Computed values

| Compound | System | Functional | Formation energy with Fermi level at valence band top (charge +1) [eV] | Formation energy with Fermi level at valence band top (charge 0) [eV] |
|---|---|---|---|---|
| brannerite-type MgV2O6 | point defect Cl_O, 4i site at (0.35, 0, 0.89), under the growth conditions most favorable for the defect | r2SCAN with HSE06 band edges | -1.29 | 1.36 |